Calculations on Au$_{4}$Ti (No. 87) with DFT (r2SCAN) yield an upper limit of the phonon spectrum of 221 cm^-1, a ⟨ω$_{ph}$⟩ of 115 cm^-1, an equivalent Debye temperature for the first phonon frequency moment of 220 K, a largest gap in the phonon spectrum of 36 cm^-1, a vibrational zero-point energy of 21.4 meV/atom and a specific heat at constant volume at 298 K of 0.145 J g⁻¹ K⁻¹.

Calculations on CuMg$_{2}$Ba$_{2}$P$_{3}$ (No. 194) with DFT (r2SCAN) yield an upper limit of the phonon spectrum of 369 cm^-1, a ⟨ω$_{ph}$⟩ of 183 cm^-1, an equivalent Debye temperature for the first phonon frequency moment of 352 K, a largest gap in the phonon spectrum of 0 cm^-1, a vibrational zero-point energy of 34.1 meV/atom and a specific heat at constant volume at 298 K of 0.385 J g⁻¹ K⁻¹.

Calculations on Ru$_{2}$Ag$_{3}$LiO$_{6}$ (No. 12) with DFT (r2SCAN) (remark: may be too low, without LO-TO splitting) yield an upper limit of the phonon spectrum of 635 cm^-1.

Calculations on SrCs$_{4}$I$_{6}$ (No. 167) with r2SCAN+rVV10 yield an upper limit of the phonon spectrum of 139 cm^-1, a frequency of the highest longitudinal optical (LO) mode at the Γ point of 139 cm^-1, a ⟨ω$_{ph}$⟩ of 60 cm^-1, an equivalent Debye temperature for the first phonon frequency moment of 116 K, a largest gap in the phonon spectrum of 31 cm^-1 and a vibrational zero-point energy of 11.2 meV/atom.

Calculations on AuAgF$_{4}$ (No. 70) with DFT (r2SCAN) yield an upper limit of the phonon spectrum of 590 cm^-1, a frequency of the highest longitudinal optical (LO) mode at the Γ point of 590 cm^-1, a ⟨ω$_{ph}$⟩ of 231 cm^-1, an equivalent Debye temperature for the first phonon frequency moment of 444 K, a largest gap in the phonon spectrum of 226 cm^-1 and a vibrational zero-point energy of 43.1 meV/atom.

With DFT (r2SCAN), we obtain for KSnPS4 (P21/c) an upper limit of the phonon spectrum of 589 cm^-1, a frequency of the highest longitudinal optical (LO) mode at the Γ point of 589 cm^-1, a ⟨ω$_{ph}$⟩ of 210 cm^-1, an equivalent Debye temperature for the first phonon frequency moment of 402 K, a largest gap in the phonon spectrum of 122 cm^-1 and a vibrational zero-point energy of 39.0 meV/atom.

With DFT (r2SCAN), we obtain for Ni3Cu (Pm-3m) an upper limit of the phonon spectrum of 302 cm^-1, a ⟨ω$_{ph}$⟩ of 204 cm^-1, an equivalent Debye temperature for the first phonon frequency moment of 391 K, a largest gap in the phonon spectrum of 0 cm^-1, a vibrational zero-point energy of 37.9 meV/atom and a specific heat at constant volume at 298 K of 0.383 J g⁻¹ K⁻¹.

Calculations on langasite-type Ba$_{3}$Zn$_{3}$TeO$_{14}$P$_{2}$ with DFT (r2SCAN) yield an upper limit of the phonon spectrum of 1108 cm^-1, a frequency of the highest longitudinal optical (LO) mode at the Γ point of 1099 cm^-1, a ⟨ω$_{ph}$⟩ of 388 cm^-1, an equivalent Debye temperature for the first phonon frequency moment of 743 K, a largest gap in the phonon spectrum of 209 cm^-1 and a vibrational zero-point energy of 72.1 meV/atom.